First-principles data

formula  space group  method  remark  magnetic moment [μB per formula unit]
barium zinc fluoride (BaZnF4)  I4/mcm  DFT-PBE  -  0.00
SrLuAgTe3  Cmcm  DFT-PBEsol  -  0.00
Ir2SnSb  P-6m2  r²SCAN+rVV10  -  0.00
YbPdF6  R-3  DFT-r2SCAN  -  0.00
MnPt5Co6  Cmmm  DFT-HSE06  another spin order may be lower  18.53
Hf2VPd  P4/mmm  DFT-r2SCAN  -  0.00
UAg2Si2  P4/nmm  rVV10  another spin order may be lower  2.52
CrS  C2/c  DFT-r2SCAN  -  0.00
(PH4)(HF2)  Cmme  r²SCAN+D4  -  0.00
CdBe4Te5  I-4m2  HSE06+D3  -  0.00
kesterite Cu2ZnGeS4  I-4  DFT-HSE06  -  0.00
Mg3TiCo2  Fd-3m  DFT-r2SCAN  -  0.00
copper chromium disulfide (CuCrS2)  P3m1  DFT-r2SCAN  -  0.00
Na2AgSbBr6  C2/m  r²SCAN+rVV10  -  0.00
SrZn4  I4/mmm  DFT-r2SCAN  -  0.00
ScZr2Ag6  R-3m  DFT-r2SCAN  -  0.00